Compound	Functional	Remark	Result	measured
PtGe/BAs(110)	r2SCAN with HSE06 band edges	this method failed a lab check: a barrier's change between two contacts on one III–V crystal; this method failed a lab check: a barrier's change between two nitrides or other such compounds on Si or Ge	barrier height ΦBn 1.50 eV; barrier height ΦBp 0.261 eV	-
TaC(100) [Fm-3m] contact on Si₃N₄(10-10) [P6₃/m]	r2SCAN+rVV10 with HSE06 band edges	this method failed a lab check: a barrier's change between two metals on one substrate	barrier height ΦBn 3.85 eV; barrier height ΦBp 1.94 eV	-
Im-3m Ta(100) on P21/c ZrO2(11-1)	r2SCAN+rVV10 with HSE06 band edges	this method failed a lab check: a barrier's change between two metals on one substrate	barrier height ΦBn 0.993 eV; barrier height ΦBp 4.21 eV	-
WIr₃/AlGaN₂(000-1)	r2SCAN with HSE06 band edges	this method failed its lab check	barrier height ΦBn 1.90 eV; barrier height ΦBp 2.28 eV	-
MnAs(10-10) [P6₃/mmc] contact on BaCu₂O₂(001) [I4₁/amd]	r2SCAN+rVV10 with HSE06 band edges	this method failed a lab check: a barrier's change between two metals on one substrate	barrier height ΦBn 1.44 eV; barrier height ΦBp 1.15 eV	-
Ir₂Si/CdS(0001)	r2SCAN with HSE06 band edges	this method failed its lab check	barrier height ΦBn 0.39 eV; barrier height ΦBp 1.77 eV	-
Pm-3m TaIr3(100) on F-43m TaRuSb(100)	r2SCAN+rVV10 with HSE06 band edges	this method failed a lab check: a barrier's change between two metals on one substrate	barrier height ΦBn 0.71 eV; barrier height ΦBp 0.54 eV	-
Ba/AlN(0001)	r2SCAN with HSE06 band edges	this method failed its lab check	barrier height ΦBn 1.92 eV; barrier height ΦBp 3.69 eV	-
Sc₃Si₅/Si(111), with interfacial S	r2SCAN with HSE06 band edges	this method failed its lab check	barrier height ΦBn 0.22 eV; barrier height ΦBp 0.90 eV	-
LaSi/ZnO(10-10)	r2SCAN with HSE06 band edges	this method failed its lab check	barrier height ΦBn -0.38 eV; barrier height ΦBp 2.88 eV	-
Sb(0001)/SiO₂(100) (rutile structure) interface	r2SCAN+rVV10 with HSE06 band edges	-	barrier height ΦBn 2.26 eV	-
ZrGe/CdTe(001)	r2SCAN with HSE06 band edges	this method failed its lab check	barrier height ΦBn 0.51 eV; barrier height ΦBp 0.74 eV	-
VSn₂/AlGaN₂(0001)	r2SCAN with HSE06 band edges	this method failed its lab check	barrier height ΦBn 0.48 eV; barrier height ΦBp 3.71 eV	-
Cr₃Ge/diamond(001)	r2SCAN with HSE06 band edges	this method failed its lab check	barrier height ΦBn 3.56 eV; barrier height ΦBp 1.73 eV	-
Tm on CdTe(001)	r2SCAN with HSE06 band edges	this method failed a lab check: a barrier's change between two contacts on one III–V crystal; this method failed a lab check: a barrier's change between two nitrides or other such compounds on Si or Ge; 4f levels left out	barrier height ΦBn -0.09 eV; barrier height ΦBp 1.34 eV	-
HfSn/6H-SiC(000-1)	r2SCAN with HSE06 band edges	this method failed its lab check	barrier height ΦBn 0.98 eV; barrier height ΦBp 1.93 eV	-
Pmmn CuTe(001) on Pbca HfO2(001)	r2SCAN+rVV10 with HSE06 band edges	this method failed a lab check: a barrier's change between two metals on one substrate	barrier height ΦBn 1.74 eV; barrier height ΦBp 4.27 eV	-
VIr₃(111) [Pm-3m] contact on LiO(0001) [P6₃/mmc]	r2SCAN+rVV10 with HSE06 band edges	this method failed a lab check: a barrier's change between two metals on one substrate	barrier height ΦBn 3.28 eV; barrier height ΦBp 1.08 eV	-
Pt₃Si/SiGe(110)	r2SCAN with HSE06 band edges	-	barrier height ΦBn 0.818 eV; barrier height ΦBp 0.217 eV	-
V(110) contact to single-layer GaTe	r2SCAN+rVV10 with HSE06 band edges	this method failed a lab check: a barrier's change between two contacts, against spectra	barrier height ΦBn 0.606 eV; barrier height ΦBp 1.517 eV	-
HfSi₂/GaAs(001)	r2SCAN with HSE06 band edges	this method failed a lab check: a barrier's change between two contacts on one III–V crystal; this method failed a lab check: a barrier's change between two nitrides or other such compounds on Si or Ge	barrier height ΦBn 0.77 eV; barrier height ΦBp 0.46 eV	-
NbGa3 on GaN(0001)	r2SCAN with HSE06 band edges	this method failed its lab check	barrier height ΦBn 1.44 eV; barrier height ΦBp 1.71 eV	-
Pt₂Si(112) [I4/mmm] contact on WO₃(001) [P4/nmm]	r2SCAN+rVV10 with HSE06 band edges	this method failed a lab check: a barrier's change between two metals on one substrate	barrier height ΦBn -0.52 eV; barrier height ΦBp 2.19 eV	-
4H-SiC channel with an amorphous La₀.₉Hf₀.₁O₀.₉₄N₀.₄ dielectric	r2SCAN with hybrid band edges	a learned potential made the glass; this method failed a lab check: barrier for electrons	conduction band offset (CBO, the insulator relative to the semiconductor) -0.216 eV	-
Pd/Si(001)	r2SCAN with HSE06 band edges	-	barrier height ΦBn 0.62 eV; barrier height ΦBp 0.50 eV	Pd on Si: Schottky barrier for electrons 0.7 eV (lightly doped n-type, diode saturation current), Schottky barrier for holes 0.488 eV (p-type, I-V)
Pd₂Si(10-10) [P-62m] contact on BaTiO₃(110) [P4mm]	r2SCAN+rVV10 with HSE06 band edges	this method failed a lab check: a barrier's change between two metals on one substrate	barrier height ΦBn 0.04 eV; barrier height ΦBp 3.24 eV	-
NbB(010) [Cmcm] contact on SiGe(110) [F-43m]	r2SCAN+rVV10 with HSE06 band edges	this method failed a lab check: a barrier's change between two metals on one substrate	barrier height ΦBn 0.99 eV; barrier height ΦBp 0.02 eV	-
GdSb(100) [Fm-3m] contact on Sr₂Nb₂O₇(010) [Cmc2₁]	r2SCAN+rVV10 with HSE06 band edges	this method failed a lab check: a barrier's change between two metals on one substrate; 4f levels left out	barrier height ΦBn 0.19 eV; barrier height ΦBp 3.86 eV	-
AuGa₂/InGaAs₂(001)	r2SCAN with HSE06 band edges	this method failed a lab check: a barrier's change between two contacts on one III–V crystal; this method failed a lab check: a barrier's change between two nitrides or other such compounds on Si or Ge	barrier height ΦBn 0.10 eV; barrier height ΦBp 0.42 eV	-
Cu(001)/Ta₂O₅(110) (B-type pentoxide type) interface	r2SCAN+rVV10 with HSE06 band edges	-	barrier height ΦBn 1.74 eV	-
P63/mmc AlTi4N3(0001) on Pnma YScO3(100)	r2SCAN+rVV10 with HSE06 band edges	this method failed a lab check: a barrier's change between two metals on one substrate	barrier height ΦBn 1.68 eV; barrier height ΦBp 4.63 eV	-
PdAs₂/3C-SiC(110)	r2SCAN with HSE06 band edges	this method failed its lab check	barrier height ΦBn 0.70 eV; barrier height ΦBp 1.52 eV	-